formula & theory & remark & Schottky barrier Φ$_p$ [eV] \\
\hline
Ti3Co on amorphous ZrO2 & r2SCAN with HSE06 band edges & a learned potential made the glass; doubtful & 4.21 \\
W$_3$Rh on an amorphous ZrO$_2$ substrate & r2SCAN with HSE06 band edges & a learned potential made the glass; doubtful & 3.74 \\